Simulation summary

compound; symmetry; method; result
Ra6S5; C2/m; r2SCAN+rVV10; electrons outside the atoms per formula unit 0.59
Co₅Ti₄Sc; P4/mmm, tetragonal; r²SCAN; formation energy -0.40 eV/atom